DFT results

r2SCAN predicts that tetragonal Tl4RhCs3 (P4/mmm) has a calculated band gap of 0.00 eV.

r2SCAN gives hexagonal TiY2B4N (P63/mmc) a net moment of 0.00 μB per atom.

MACE-MPA-0 (machine-learned potential) predicts that monoclinic Al5Ag (P2/m) has a lowest optical phonon at the zone centre (negative if imaginary) of 69.81 cm⁻¹.

HSE06 gives monoclinic Al2BeS4 (Pc) a calculated band gap of 4.54 eV.

LAK gives the monoclinic TiGe2O6(001) surface (C2) (11.6 Å film) (remark: doubtful: it includes the strain energy of another functional's geometry) a surface energy of 0.94 J/m².

r²SCAN+rVV10 gives Al2O2ClF (Pmmn) a shear modulus of 49 GPa and a Young's modulus of 118 GPa.

PET-OMAD gives tetragonal Ta5Sb4 (I4/m) a rise of pressure for each kelvin at fixed volume and 300 K by a learned potential of 3.11 MPa/K.

PBEsol gives trigonal GeSi3 (P3m1) (-2% biaxial strain in the (0001) plane) a calculated smallest direct gap of 0.908 eV.

HSE06 predicts that Ba2ThGeO6 (Fm-3m) has a calculated least direct gap of 5.99 eV, a calculated band gap with spin-orbit coupling of 5.74 eV, a density of 7.58 g/cm³ and an energy above competing phases of 146 meV/atom.

r2SCAN predicts that Na4LiF5 (I4/mmm) has a volume of 11.4 Å³ per atom.

r2SCAN predicts that monoclinic FeCoK2Te3 (Cm) has a density of 4.44 g/cm³, an energy above competing phases of 106 meV/atom and a cohesive energy of 3.13 eV/atom.

r²SCAN+rVV10 predicts that anti-Th3P4-type Bi3La4 has a volume of 34.2 Å³ per atom.

r2SCAN predicts that GdPt4Cd2 (I4/mmm) has a density of 14.90 g/cm³, a cohesive energy of 4.74 eV/atom and a states at Fermi level of 0.45 per eV per atom.

PBE+U gives hexagonal Rh9Gd2B6 (P6/mmm) a largest spin moment on one atom of 6.900 μB.

r²SCAN+rVV10 gives cubic SnHf2N4 (Fd-3m) a density of 9.58 g/cm³, a cohesive energy of 6.44 eV/atom and a states at Fermi level of 0.00 per eV per atom.

r²SCAN+D4 gives SbF5 (P-1) a density of 4.28 g/cm³.

MACE-MPA-0 (machine-learned potential) gives α-GeTe (+1.6% biaxial strain in the (0001) plane, other dimensions held) an energy relative to the unstrained cell of 4.187 meV/atom and a mean in-plane stress, positive in tension of 1.429 GPa.

r²SCAN+U predicts that rhombohedral Ni4Ca3O8 (R-3m) has a density of 4.71 g/cm³ and an energy above competing phases of 70 meV/atom.

r²SCAN, of the electrons alone, at long wavelengths predicts that orthorhombic Hf2SrRaO6 (Cmmm) has a refractive index of 2.061 and a birefringence of 0.011.

an optimally tuned hybrid with spin-orbit coupling gives hexagonal WPo3O9 (P63) a calculated band gap of 2.97 eV.

HSE06@PBE gives trigonal GaCaGeH (P3m1) a calculated smallest direct gap of 1.574 eV.

r2SCAN predicts that Li2PbOs2O7 (I4/mmm) has a largest atomic moment of 1.02 μB, a magnetisation of 0.00 T and a lead of parallel spins over the best other order of -288 meV per magnetic atom.

PBEsol+DMFT at 600 K with a fixed double counting, paramagnetic predicts that CaNiGeH (P4/nmm) (double counting: fixed, kelvin: 600) has a paramagnet's gap by DMFT of 0.0 eV, a mass enhancement by DMFT of 1.2, an electronic heat capacity coefficient γ by DMFT, per formula unit of 3.3 mJ/(mol K²), a paramagnet's largest lasting local moment along one axis by DMFT of 0.1 μB and a largest instantaneous local moment along one axis by DMFT of 0.99 μB.

PBE+D3(BJ) predicts that tetragonal Al2InP2As (I-4m2) (remark: doubtful: it includes the strain energy of another functional's geometry) has an energy of formation of -0.40 eV per atom.

r2SCAN gives hexagonal TcMoB2C (P63mc) a density of 7.91 g/cm³, an energy above competing phases of 113 meV/atom, a cohesive energy of 6.64 eV/atom and a states at Fermi level of 0.37 per eV per atom.

r²SCAN+rVV10 gives monoclinic MgCs2I4 (P21/m) a volume of 47.0 Å³ per atom.

PET-OMAD-S (machine-learned potential) gives LaNi2B2C (I4/mmm) a shear modulus (Hill average) of 52.11 GPa, a Young's modulus (Hill average) of 141.2 GPa, an elastic constant C11 of 256.0 GPa, an elastic constant C12 of 124.6 GPa, an elastic constant C13 of 110.4 GPa and an elastic constant C33 of 251.8 GPa.

r²SCAN+rVV10 predicts that AgBr2 (P-3m1) has a net moment of 0.33 μB per atom.

r²SCAN, of the electrons alone, at long wavelengths predicts that triclinic Rb2At6IBr (P1) has a birefringence of 0.877 and a refractive index of 2.246.

PET-OMAD-S (machine-learned potential) predicts that cubic RuNbSi (F-43m) has a bulk modulus of 188 GPa.

r²SCAN+rVV10 predicts that TiReO5(CN) (Cm) has a volume of 14.4 Å³ per atom.

PBEsol predicts that trigonal CdMgS2 (P3m1) has a shear modulus (Hill average) of 17.15 GPa, a Young's modulus (Hill average) of 46.94 GPa, an elastic constant C11 of 84.45 GPa, an elastic constant C12 of 51.17 GPa and an elastic constant C13 of 43.93 GPa.